formula & functional & hole conductivity effective mass (HSE06 bands) [mₑ] \\
\hline
CdI2-type SiS$_{2}$ & a thermal average over PBEsol's bands (fitted to HSE06's, with spin-orbit coupling) & 0.867 \\